DFT results

PBEsol+DMFT gives LaCrN2 (P3121) an electronic specific-heat coefficient γ of 9.720 mJ/(mol K²). PBEsol+DMFT gives NbSe2 (P63/mmc) (on the lattice of CuSe2) an electronic specific-heat coefficient γ of 10.617 mJ/(mol K²). When unstrained NbSe2 (P63/mmc) is measured, the Sommerfeld coefficient is 20.49 mJ/(mol K²). PBEsol+DMFT predicts that L12 Ni₃Co (Pm3̄m) has an electronic specific-heat coefficient γ of 110.08 mJ/(mol K²). PBEsol+DMFT gives PtIrMo (I4mm) an electronic specific-heat coefficient γ of 5.634 mJ/(mol K²). PBEsol+DMFT predicts that YPdAsP (P4/nmm) has an electronic specific-heat coefficient γ of 7.304 mJ/(mol K²). PBEsol+DMFT predicts that Ni₂PtRh(110) (P4mm) (thickness t = 7.5 Å) has an electronic specific-heat coefficient γ of 39.760 mJ/(mol K²). PBEsol+DMFT predicts that CrP (I4₁md) (in the VP lattice) has an electronic specific-heat coefficient γ of 9.688 mJ/(mol K²). PBEsol+DMFT predicts that Ni₄MgCa (F4̄3m) has an electronic specific-heat coefficient γ of 28.368 mJ/(mol K²).